Calculated properties

Q: What does r2SCAN give for tetragonal CsCuF$_3$ (space group I4/mcm)?
A: The electron density of states mass is 5.0 m_e, the effective density of conduction states at 300 K is 2.8e+20 per cm³, the distance to the next conduction band of its spin is 0.03 eV, the hole mass is 5.0 m_e, the hole density of states mass is 5.4 m_e and the effective density of valence states at 300 K is 3.1e+20 per cm³.

Task: estimate the r2SCAN result for monoclinic LiSrC$_3$O$_3$N$_3$ (space group C2/c).
Answer: electron density of states mass 4.4 m_e, effective density of conduction states at 300 K 2.3e+20 per cm³, distance to the next conduction band 0.04 eV, hole mass 6.0 m_e, hole density of states mass 9.2 m_e and effective density of valence states at 300 K 7e+20 per cm³

Q: What does r²SCAN+rVV10 give for trigonal InGaHfCl$_6$ (space group P312)?
A: The electron density of states mass is 7.4 m_e, the effective density of conduction states at 300 K is 5e+20 per cm³, the distance to the next conduction band is 0.07 eV, the hole mass is 1.5 m_e, the hole density of states mass is 2.3 m_e and the effective density of valence states at 300 K is 8.7e+19 per cm³.

Task: estimate the r2SCAN result for LaGdN2 (space group R-3m).
Answer: electron density of states mass 0.64 m_e, effective density of conduction states at 300 K 1.3e+19 per cm³, distance to the next conduction band of its spin 1.56 eV, hole mass 0.50 m_e, hole density of states mass 2.4 m_e and effective density of valence states at 300 K 9.3e+19 per cm³

Q: What does r²SCAN+rVV10 give for triclinic C$_8$H$_{10}$F$_2$N$_6$O$_3$ (space group P$\bar{1}$)?
A: The electron density of states mass is 3.2 m_e, the effective density of conduction states at 300 K is 1.4e+20 per cm³, the distance to the next conduction band is 0.06 eV, the hole mass is 15 m_e, the hole density of states mass is 7.8 m_e and the effective density of valence states at 300 K is 5.5e+20 per cm³.

Q: What does r²SCAN+U give for monoclinic Cs$_4$Rb$_2$ZnFeO$_5$ (space group Cm)?
A: The electron density of states mass is 0.45 m_e, the effective density of conduction states at 300 K is 7.5e+18 per cm³, the distance to the next conduction band of its spin is 0.75 eV, the hole mass is 41 m_e, the hole density of states mass is 15 m_e and the effective density of valence states at 300 K is 1.5e+21 per cm³.

Task: estimate the r²SCAN+U+rVV10 result for MnO2 (space group R-3m).
Answer: electron density of states mass 2.0 m_e, effective density of conduction states at 300 K 7.1e+19 per cm³, distance to the next conduction band of its spin 0.37 eV, distance to the conduction bottom of the other spin 0.62 eV, hole mass 4.7 m_e and hole density of states mass 14 m_e

Q: What does r²SCAN+rVV10 give for monoclinic UOI$_3$ (space group C2/m)?
A: The electron density of states mass is 12 m_e, the effective density of conduction states at 300 K is 1.1e+21 per cm³, the distance to the next conduction band of its spin is 0.08 eV, the hole mass is 1.4 m_e, the hole density of states mass is 3.3 m_e and the effective density of valence states at 300 K is 1.5e+20 per cm³.

Task: estimate the r2SCAN result for monoclinic Na$_2$LiRhO$_4$ (space group P2/m).
Answer: electron density of states mass 15 m_e, effective density of conduction states at 300 K 1.5e+21 per cm³, distance to the next conduction band of its spin 0.00 eV, hole mass 2.5 m_e, hole density of states mass 6.8 m_e and effective density of valence states at 300 K 4.4e+20 per cm³

Task: estimate the r²SCAN+rVV10 result for trigonal K$_2$Pt(OH)$_6$ (space group P$\bar{3}$).
Answer: electron density of states mass 5.7 m_e, effective density of conduction states at 300 K 3.4e+20 per cm³, distance to the next conduction band 0.00 eV, hole mass 4.6 m_e, hole density of states mass 9.0 m_e and effective density of valence states at 300 K 6.8e+20 per cm³

Q: What does r2SCAN give for monoclinic Rb$_2$YGaSi$_4$O$_{12}$ (space group C2/c)?
A: The electron density of states mass is 0.54 m_e, the effective density of conduction states at 300 K is 1e+19 per cm³, the distance to the next conduction band is 0.70 eV, the hole mass is 16 m_e, the hole density of states mass is 10 m_e and the effective density of valence states at 300 K is 8.5e+20 per cm³.

Task: estimate the r²SCAN+rVV10 result for Cs4ErY3Se8 (space group R-3m).
Answer: electron density of states mass 1.1 m_e, effective density of conduction states at 300 K 2.9e+19 per cm³, distance to the next conduction band 0.00 eV, hole mass 0.75 m_e, hole density of states mass 1.5 m_e and effective density of valence states at 300 K 4.8e+19 per cm³

Task: estimate the r²SCAN+rVV10 result for monoclinic In$_3$AsSe$_3$ (space group Cm).
Answer: electron density of states mass 0.10 m_e, effective density of conduction states at 300 K 8.5e+17 per cm³, distance to the next conduction band 0.98 eV, hole mass 0.85 m_e, hole density of states mass 2.7 m_e and effective density of valence states at 300 K 1.1e+20 per cm³

Q: What does r²SCAN+rVV10 give for cubic Cs$_2$AgRhBr$_6$ (space group Fm$\bar{3}$m)?
A: The electron density of states mass is 0.72 m_e, the effective density of conduction states at 300 K is 1.5e+19 per cm³, the distance to the next conduction band is 1.90 eV, the hole mass is 3.6 m_e, the hole density of states mass is 13 m_e and the effective density of valence states at 300 K is 1.2e+21 per cm³.

Q: What does r²SCAN+rVV10 give for monoclinic CsSnI$_2$Cl (space group Cm)?
A: The electron density of states mass is 0.49 m_e, the effective density of conduction states at 300 K is 8.7e+18 per cm³, the distance to the next conduction band is 0.00 eV, the hole mass is 0.068 m_e, the hole density of states mass is 0.073 m_e and the effective density of valence states at 300 K is 4.9e+17 per cm³.

Task: estimate the r2SCAN result for Tl2SrV2O7 (space group R32).
Answer: electron density of states mass 10 m_e, effective density of conduction states at 300 K 8.5e+20 per cm³, distance to the next conduction band 0.00 eV, hole mass 1.1 m_e, hole density of states mass 1.7 m_e and effective density of valence states at 300 K 5.5e+19 per cm³

Task: estimate the r²SCAN+U result for tetragonal Li$_2$SrCoO$_4$ (space group I$\bar{4}$2m).
Answer: electron density of states mass 2.2 m_e, effective density of conduction states at 300 K 8e+19 per cm³, distance to the next conduction band of its spin 0.07 eV, distance to the conduction bottom of the other spin 3.36 eV, hole mass 5.0 m_e and hole density of states mass 4.5 m_e

Task: estimate the r2SCAN result for orthorhombic KCuHfS$_3$ (space group Cmcm).
Answer: electron density of states mass 2.0 m_e, effective density of conduction states at 300 K 6.8e+19 per cm³, distance to the next conduction band 0.00 eV, hole mass 0.71 m_e, hole density of states mass 1.4 m_e and effective density of valence states at 300 K 4.2e+19 per cm³

Q: What does r²SCAN+rVV10 give for monoclinic K$_2$Cu$_2$NpSe$_4$ (space group C2/m)?
A: The electron density of states mass is 8.0 m_e, the effective density of conduction states at 300 K is 5.7e+20 per cm³, the distance to the next conduction band of its spin is 0.00 eV, the hole mass is 1.0 m_e, the hole density of states mass is 2.8 m_e and the effective density of valence states at 300 K is 1.2e+20 per cm³.

Task: estimate the r²SCAN+rVV10 result for triclinic C$_{10}$H$_{12}$ClN$_3$O (space group P$\bar{1}$).
Answer: electron density of states mass 6.5 m_e, effective density of conduction states at 300 K 4.1e+20 per cm³, distance to the next conduction band 0.31 eV, hole mass 12 m_e, hole density of states mass 11 m_e and effective density of valence states at 300 K 9.6e+20 per cm³

Q: What does r²SCAN+U give for LiAc3Mn2O9 (space group P-3m1)?
A: The electron density of states mass is 2.3 m_e, the effective density of conduction states at 300 K is 8.8e+19 per cm³, the distance to the next conduction band of its spin is 0.52 eV, the hole mass is 3.1 m_e, the hole density of states mass is 4.8 m_e and the effective density of valence states at 300 K is 2.7e+20 per cm³.

Task: estimate the r²SCAN+rVV10 result for tetragonal KIn(C$_2$O$_4$)$_2$·4H$_2$O (space group I4$_1$/a).
Answer: electron density of states mass 16 m_e, effective density of conduction states at 300 K 1.6e+21 per cm³, distance to the next conduction band 0.00 eV, hole mass 7.9 m_e, hole density of states mass 18 m_e and effective density of valence states at 300 K 1.8e+21 per cm³

Task: estimate the r2SCAN result for double perovskite Ba$_2$InSbO$_6$.
Answer: electron density of states mass 0.21 m_e, effective density of conduction states at 300 K 2.5e+18 per cm³, distance to the next conduction band 3.80 eV, hole mass 2.1 m_e, hole density of states mass 6.7 m_e and effective density of valence states at 300 K 4.4e+20 per cm³

Q: What does r²SCAN+rVV10 give for triclinic Ba$_4$Si$_2$Te$_5$Se$_3$ (space group P1)?
A: The electron density of states mass is 1.6 m_e, the effective density of conduction states at 300 K is 5.1e+19 per cm³, the distance to the next conduction band is 0.27 eV, the hole mass is 0.71 m_e, the hole density of states mass is 0.92 m_e and the effective density of valence states at 300 K is 2.2e+19 per cm³.